Simulation summary

- Sr₃Al₃Ge₂TaO₁₄ (P321): PBEsol electron band mass 0.45 m_0
- Na₂Sr₃ThS₆ (sodium strontium thorium sulfide) (C2/m): r2SCAN+rVV10 electron band mass 0.57 m_0
- ZnAg₂GeS₄ (Pmn2₁): HSE03 electron band mass 0.20 m_0
- SnCd₅S₅Te (P3m1): r2SCAN (remark: doubtful: the gap is so narrow that the bands may be inverted) electron band mass 0.12 m_0
- CdMgC₂N₄ (R3̄m), in the MgZnC₂N₄ lattice: r2SCAN electron band mass 0.91 m_0
- Zn₃InAlSe₆ (zinc indium aluminum selenide) (R3), under biaxial strain of +1.5% in the (0001) plane: r2SCAN+D3(BJ) electron band mass 0.17 m_0
- BaSnGe3O9 (P-6c2): r2SCAN electron band mass 0.40 m_0
- niobium oxide triiodide (NbOI₃) (C2): rev-vdW-DF2 (remark: doubtful) electron band mass 3.11 m_0